DFT results

PET-OMAD-S (machine-learned potential) gives Al4P2AsSb (I-42m, No. 121) a unit-cell volume of 367.6 Å³ and a number of formula units Z of 2. r2SCAN+rVV10 gives Al2VTe4 (P-3m1) a cell volume of 209.6 Å³ and a number of atoms in the cell of 7. r2SCAN+rVV10 predicts that K6Na3AlSb4 (P6_3/mmc, No. 194) has a conventional cell volume of 926.0 Å³ and a number of atoms in the cell of 28. r2SCAN+D3(BJ) gives Ta2CSi (Pmc21) a volume of the unit cell of 110.2 Å³ and a number of atoms in the cell of 8. PET-OMAD-S (machine-learned potential) gives Nb2CuSi2 (Immm, No. 71) a unit cell volume of 143.6 Å³ and a number of formula units Z of 2. HISS predicts that FrYS2 (R-3m, No. 166) has a unit cell volume (hexagonal axes, 12 atoms) of 354.8 Å³ and a volume per atom of 29.57 Å³. PBE+D3(BJ) predicts that delafossite copper indium oxide (R-3m, No. 166) has a cell volume V (hexagonal axes, 12 atoms) of 166.6 Å³. r²SCAN predicts that CuAgMnSnSe4 (I-4, No. 82) has a unit cell volume of 404.6 Å³ and a number of atoms in the cell of 16. r²SCAN gives Ho3Ir3Ga8 (Immm, No. 71) a unit cell volume of 495.9 Å³ and a number of formula units Z of 2. PET-MAD-S 1.6 (machine-learned potential) gives HfZrSi2C4 (Cm) a conventional cell volume (32 atoms) of 405.2 Å³. PET-OMat-S (machine-learned potential) gives Hf4CN3 (C2/m, No. 12) a unit-cell volume of 190.3 Å³, a number of atoms in the cell of 16 and a volume per atom of 11.90 Å³. HSEsol gives Ti3TaN (Pm-3m, No. 221) a cell volume of 69.99 Å³, a number of formula units Z of 1 and a volume per atom of 14.00 Å³. HISS gives Sc4BiSb3Te4 (I4mm, No. 107) a cell volume of 658.6 Å³ and a number of formula units Z of 2. r²SCAN predicts that Dy3Lu2Se7 (C2/m, No. 12) has a cell volume of 602.9 Å³, a number of atoms in the cell of 24 and a volume per atom of 25.12 Å³. GGA-PBEsol predicts that Ba4PbO5 (I4, No. 79) has a volume of the conventional unit cell of 406.5 Å³ and a number of formula units Z of 2. GGA-PBEsol predicts that Al4NAsSb2 (R3m, No. 160) has a unit-cell volume (hexagonal axes) of 537.9 Å³ and a number of formula units Z of 3. r²SCAN gives YTlSeTe (P-6m2, No. 187) a unit cell volume of 255.5 Å³ and a number of atoms in the cell of 8. r2SCAN+U gives Hg2NiWO6 (R3, No. 146) a volume of the conventional unit cell (hexagonal axes) of 862.8 Å³ and a number of atoms in the cell of 60. r2SCAN+D3(BJ) predicts that SrHOBr (P6_3mc, No. 186) has a unit cell volume of 158.5 Å³, a number of formula units Z of 2 and a volume per atom of 19.82 Å³. AM05 gives Y2AlSi2 (Immm, No. 71) a cell volume V (Z = 2) of 197.9 Å³ and a volume per atom of 19.79 Å³. r²SCAN gives PbLaAlS4 (P2_1/m, No. 11) a conventional cell volume of 342.9 Å³, a number of formula units Z of 2 and a volume per atom of 24.49 Å³. LDA gives MgZn3S2Se2 (Fmm2, No. 42) a cell volume V of 676.5 Å³, a number of formula units Z of 4 and a volume per atom of 21.14 Å³. MACE-MPA-0 (machine-learned potential) predicts that SmScP2 (R-3m, No. 166) has a volume of the conventional unit cell (hexagonal axes) of 257.9 Å³ and a number of atoms in the cell of 12. GGA-PBEsol gives LaTa2SiGeC (P4mm) a unit cell volume (Z = 1) of 105.2 Å³.